In8GaSn6 (R-3) by r2SCAN → intraband plasma frequency 4.73 eV, root mean square (RMS) electron velocity on the Fermi surface 7.68 ×10⁵ m/s, product of electrical resistivity ρ and carrier mean free path λ 18.0 ×10⁻¹⁶ Ω m², lowest Drude plasma frequency 4.33 eV, highest plasma frequency ω_p in any direction 5.45 eV, electrical resistivity times electron mean free path (ρ·λ) for transport along the best axis 13.8 ×10⁻¹⁶ Ω m²
NbPt₆In intermetallic (P4/mmm, #123) by r2SCAN → intraband plasma frequency 1.88 eV, root mean square (RMS) electron velocity on the Fermi surface 3.78 ×10⁵ m/s, product of electrical resistivity ρ and carrier mean free path λ 62.5 ×10⁻¹⁶ Ω m², lowest Drude plasma frequency 1.76 eV, highest plasma frequency ω_p in any direction 2.08 eV, electrical resistivity times electron mean free path (ρ·λ) for transport along the best axis 48.9 ×10⁻¹⁶ Ω m²
Cu₂Au₂Zn₇ intermetallic (C2/m, #12) by r2SCAN → intraband plasma frequency 6.63 eV, root mean square (RMS) electron velocity on the Fermi surface 11.0 ×10⁵ m/s, product of electrical resistivity ρ and carrier mean free path λ 13.1 ×10⁻¹⁶ Ω m², lowest Drude plasma frequency 6.31 eV, highest plasma frequency ω_p in any direction 6.83 eV, electrical resistivity times electron mean free path (ρ·λ) for transport along the best axis 12.2 ×10⁻¹⁶ Ω m²
AsS₃Y₄ (I4/mmm, #139) by r2SCAN → intraband plasma frequency 5.67 eV, root mean square (RMS) electron velocity on the Fermi surface 8.37 ×10⁵ m/s, product of electrical resistivity ρ and carrier mean free path λ 13.3 ×10⁻¹⁶ Ω m², lowest Drude plasma frequency 5.29 eV, highest plasma frequency ω_p in any direction 5.85 eV, electrical resistivity times electron mean free path (ρ·λ) for transport along the best axis 12.6 ×10⁻¹⁶ Ω m²
NiPdPtSn intermetallic (P4/nmm, #129) by r2SCAN → intraband plasma frequency 4.93 eV, root mean square (RMS) electron velocity on the Fermi surface 5.47 ×10⁵ m/s, product of electrical resistivity ρ and carrier mean free path λ 12.0 ×10⁻¹⁶ Ω m², lowest Drude plasma frequency 4.45 eV, highest plasma frequency ω_p in any direction 5.77 eV, electrical resistivity times electron mean free path (ρ·λ) for transport along the best axis 9.32 ×10⁻¹⁶ Ω m²
BaPd₂Cu₃ intermetallic (P6/mmm, #191) by r2SCAN → intraband plasma frequency 4.83 eV, root mean square (RMS) electron velocity on the Fermi surface 7.38 ×10⁵ m/s, product of electrical resistivity ρ and carrier mean free path λ 16.2 ×10⁻¹⁶ Ω m², lowest Drude plasma frequency 4.79 eV, highest plasma frequency ω_p in any direction 4.91 eV, electrical resistivity times electron mean free path (ρ·λ) for transport along the best axis 16.1 ×10⁻¹⁶ Ω m²
YAu₂ZnAl₂ intermetallic (P3̄m1, #164) by r2SCAN → intraband plasma frequency 5.92 eV, root mean square (RMS) electron velocity on the Fermi surface 7.74 ×10⁵ m/s, product of electrical resistivity ρ and carrier mean free path λ 11.3 ×10⁻¹⁶ Ω m², lowest Drude plasma frequency 4.85 eV, highest plasma frequency ω_p in any direction 6.39 eV, electrical resistivity times electron mean free path (ρ·λ) for transport along the best axis 10.0 ×10⁻¹⁶ Ω m²
Zr2Zn3 (Cmcm) by r2SCAN → intraband plasma frequency 3.00 eV, root mean square (RMS) electron velocity on the Fermi surface 2.94 ×10⁵ m/s, product of electrical resistivity ρ and carrier mean free path λ 17.1 ×10⁻¹⁶ Ω m², lowest Drude plasma frequency 1.51 eV, highest plasma frequency ω_p in any direction 3.90 eV, electrical resistivity times electron mean free path (ρ·λ) for transport along the best axis 10.6 ×10⁻¹⁶ Ω m²